Computed values

formula  symmetry  system  functional  result
Sr2LaMg2In2  R-3m  -  r²SCAN  convex hull distance ΔE_hull 49 meV atom⁻¹; cohesive energy per atom 2.64 eV/atom; electronic DOS g(E_F) 0.40 per eV per atom; bare linear specific-heat coefficient γ_b 6.58 mJ/(mol K²); mass per unit volume 3.98 g/cm³
Ta2W2Ru  I4/mmm  -  PBEsol+DMFT  electronic specific heat coefficient 9.125 mJ/(mol K²)
Eu4Bi3  I-43d  -  r2SCAN+rVV10  convex hull distance ΔE_hull 0.0 meV atom⁻¹; cohesive energy per atom 3.60 eV/atom; electronic DOS g(E_F) 1.36 per eV per atom; bare linear specific-heat coefficient γ_b 22.40 mJ/(mol K²); mass per unit volume 8.69 g/cm³; DFT+SOC formation energy -1.137 eV/atom
Ba6Al2O8(O2)  I4/m  temperature: 300  PET-MAD, anharmonic (SCPH), at 300 K, on a structure that the potential relaxed and DFT didn't  V(300 K) from SCPH with an ML potential 17.74 Å3/atom; vibrational entropy at 300 K from SCPH with a machine-learning potential 477 J/(mol K)
CeAu2Ge2  C2/m  -  r²SCAN  convex hull distance ΔE_hull 0.0 meV atom⁻¹; cohesive energy per atom 4.30 eV/atom; electronic DOS g(E_F) 0.36 per eV per atom; bare linear specific-heat coefficient γ_b 4.20 mJ/(mol K²); mass per unit volume 10.91 g/cm³; DFT+SOC formation energy -0.596 eV/atom
Co2PtNi4  Imm2  -  PBEsol+DMFT  electronic specific heat coefficient 134.68 mJ/(mol K²)
VZnGa  P63/mmc  at 6 GPa  PBEsol+DMFT  electronic specific heat coefficient 24.636 mJ/(mol K²)
K3CeY2Se6  C2/m  -  r2SCAN+rVV10  vibrational entropy at 50 K 55 J/(mol K); vibrational entropy at 100 K 176 J/(mol K); vibrational entropy at 200 K 354 J/(mol K); vibrational entropy at 298 K 467 J/(mol K); vibrational entropy at 600 K 673 J/(mol K); vibrational entropy at 1000 K 824 J/(mol K)